Calculated properties

Calculations on a sheet of Bi2Te3 (space group R3m) (3 layers) with r2SCAN+D4 yield a cleavage energy Ecl of 0.2 J m-2. Calculations on a C substitutional on O (CO) in Ba₃P₆O₆N₈ (space group P-3) with r2SCAN with HSE06 band edges (remark: further charges may be stable) yield an unpaired electron number in the q = +4 state of 0.00, an unpaired electron number in the q = +3 state of 1, an unpaired electron number in the q = +2 state of 0.00, an unpaired electron number in the q = +1 state of 1, an unpaired electron number in the q = 0 state of 2 and an unpaired electron number in the q = -1 state of 1. With r²SCAN, we obtain for Mo₂Ni₈Pd (space group C2/m) a Mo local moment of 0.15 μB and a Pd local moment of 0.15 μB. Calculations on electrons in HfSn(PO4)2 (space group C2/m) with r2SCAN + SOC yield a S at carrier concentration 1e+18 cm⁻³ and T = 600 K of -781 uV/K, a S at carrier concentration 1e+19 cm⁻³ and T = 600 K of -582 uV/K, a S at carrier concentration 1e+20 cm⁻³ and T = 600 K of -384 uV/K and a S at carrier concentration 1e+21 cm⁻³ and T = 600 K of -182 uV/K. Calculations on Pb₄TiO₆ (space group Cc) with r²SCAN yield a separation between the self-trapped electron level and the bottom of the conduction band of 1.04 eV, a stabilization energy due to electron self-trapping of 0.24 eV and an electron self-trapping energy at a metal or metalloid site of 0.24 eV. Calculations on n-type carriers in YAgSe₂ (space group P-42₁m) with r2SCAN + SOC yield a S at carrier concentration 1e+18 cm⁻³ and T = 600 K of -482 uV/K, a S at carrier concentration 1e+19 cm⁻³ and T = 600 K of -289 uV/K, a S at carrier concentration 1e+20 cm⁻³ and T = 600 K of -137 uV/K and a S at carrier concentration 1e+21 cm⁻³ and T = 600 K of -96 uV/K. With r²SCAN, we obtain for Zr₇Ni₃ (space group P6₃mc) an occupation n_4d per Zr atom of 3.1, an occupied Zr 4d band center relative to the Fermi level of -1.72 eV, an occupation n_3d per Ni atom of 8.8 and an occupied Ni 3d band center relative to the Fermi level of -2.65 eV. Calculations on the (01-12) face of CaInSi (space group P3m1) with r²SCAN (remark: perhaps lowered by a distortion) yield an E_surf of 0.6 J m-2. With r²SCAN, we obtain for NbNiRh (space group Amm2) a density of states at the Fermi energy of 0.52 per eV per atom. With r2SCAN+rVV10, we obtain for ReB₂(10−10) with a Ca(111) overlayer an ideal work of separation (W_sep) of 2.92 J m-2, a min(W_sep, 2γ_metal) of 1.12 J m-2, a Young–Dupré contact angle of 0 deg and an interfacial separation of 2.22 Å. Calculations on plumboselite (Pb3O2(SeO3)) (space group Cmc21) with r2SCAN+rVV10 yield a nonpolar reference energy per atom above the polar state of 234 meV/atom. With r2SCAN+rVV10, we obtain for Ba₅Cd₂Sb₅F (space group Cmcm) a N(EF) including spin-orbit coupling of 0.05 per eV per atom.